{"compound": "C3H5ClN2O", "space_group": "P21/c", "method": "r²SCAN+rVV10", "effective mass of holes at 5° to the a-axis [m_0]": 2.2, "hole effective mass at 5° from the c* axis [m_0]": 6.3, "hole effective mass along b [m_0]": 42}